DFT results

DFT (r2SCAN) gives Mo3MnIr12 (P-6m2) a volume of the conventional unit cell (16 atoms) of 229.1 Å³.
optPBE-vdW gives Ru2Al3 (P-3m1) a volume of the conventional unit cell (Z = 1) of 78.62 Å³.
DFT (PBEsol) predicts that Pb3SnS4 (P4/mmm) has a volume of the conventional unit cell of 201.8 Å³ and a number of formula units Z of 1.
DFT (PBEsol) gives BeSO4 (I-4) a volume of the conventional unit cell of 142.2 Å³ and a number of formula units Z of 2.
DFT (r2SCAN) gives guyanaite (HCrO2) (Pmn21) (remark: not the ground state) a volume of the conventional unit cell (Z = 2) of 62.66 Å³.
hybrid DFT (HSE06) predicts that CdTe (P63mc) has a volume of the conventional unit cell (16 atoms) of 565.6 Å³.
hybrid DFT (HSE06) gives Mg2ZnO3 (P-3m1) a volume of the conventional unit cell (6 atoms) of 56.64 Å³.
DFT (r2SCAN) gives CaCoRuSi2 (Cmme) a volume of the conventional unit cell of 318.2 Å³ and a number of formula units Z of 4.
SG4 gives NbW5 (P-3m1) a volume of the conventional unit cell of 95.93 Å³, a number of atoms in the cell of 6 and a volume per atom of 15.99 Å³.
MACE-MPA-0 (machine-learned potential) predicts that A15 Mo3Sn (Pm-3n) has a volume of the conventional unit cell (8 atoms) of 133.0 Å³.
DFT (r2SCAN) predicts that Ce4NiSb4 (Immm) has a volume of the conventional unit cell of 1095 Å³ and a number of atoms in the cell of 36.
DFT (r2SCAN) predicts that Nb2CoAl3 (Cmmm) has a volume of the conventional unit cell (12 atoms) of 184.0 Å³.
vdW-DF3-opt2 gives BaNi2Si2N (I4/mmm) a volume of the conventional unit cell of 186.6 Å³, a number of formula units Z of 2 and a volume per atom of 15.55 Å³.
MACE-MPA-0 (machine-learned potential) predicts that ZnGeN2 (R-3m) has a volume of the conventional unit cell (hexagonal axes, Z = 3) of 121.1 Å³.
DFT (PBE) gives LaMnCu (Imma) (remark: not the ground state) a volume of the conventional unit cell of 230.5 Å³ and a number of atoms in the cell of 12.
DFT (PBEsol) gives Hf4SnC2As (P-6m2) a volume of the conventional unit cell of 129.6 Å³ and a number of atoms in the cell of 8.
hybrid DFT (HSE06) gives Cs3In2I5 (C2/m) a volume of the conventional unit cell of 1054 Å³ and a number of formula units Z of 2.
DFT (r2SCAN) gives V4P3 (C2/m) a volume of the conventional unit cell (Z = 4) of 375.2 Å³.
r²SCAN-L gives LiGeP (P3m1) a volume of the conventional unit cell (Z = 1) of 56.40 Å³ and a volume per atom of 18.80 Å³.
r²SCAN+rVV10 predicts that Hg24Zn7ReSe32 (I-42m) has a volume of the conventional unit cell of 3494 Å³ and a number of formula units Z of 2.
DFT (r2SCAN) predicts that K2NiF4-type Sr2ZrO4 has a volume of the conventional unit cell of 216.4 Å³, a number of atoms in the cell of 14 and a volume per atom of 15.46 Å³.
HSEsol predicts that Ta6WMo5 (Immm) has a volume of the conventional unit cell (24 atoms) of 389.4 Å³ and a volume per atom of 16.23 Å³.
PET-MAD-S 1.6 (machine-learned potential) gives Rb5K3S4 (Pm) a volume of the conventional unit cell of 400.3 Å³ and a number of formula units Z of 1.
HSE06+D3 gives HoHBr2 (P63/mmc) a volume of the conventional unit cell (Z = 2) of 166.1 Å³ and a volume per atom of 20.76 Å³.